Computed values

Ti2Mn (space group No. 139)
functional: r²SCAN
Curie temperature: 238 K
mean field temperature: 279 K
Curie Weiss temperature: 279 K

interfacial phosphorus impurity on silicon lattice sites, Er3Si5(0001) on Si(111), 1.3×10¹⁴ atoms/cm²
functional: HSE06
remark: a coarse k-mesh; a lone dopant may differ; an idealized interface; the same calculation in r2SCAN failed its lab check
shift of the electron barrier (doped less clean): 0.00 eV

BiCrWO6 (space group No. 102), evaluated at temperature T = 300 K
functional: r2SCAN+U
lattice thermal conductivity within one 100 nm grain (a): 3.3 W/(m K)
lattice thermal conductivity within one 100 nm grain (b): 3.3 W/(m K)
lattice thermal conductivity within one 100 nm grain (c): 2.4 W/(m K)

EuSn(PO4)2 (space group No. 12)
functional: r²SCAN
mean Bader charge (Eu): 1.73 e
mean Bader charge (Sn): 2.72 e
mean Bader charge (P): 3.88 e
mean Bader charge (O): -1.53 e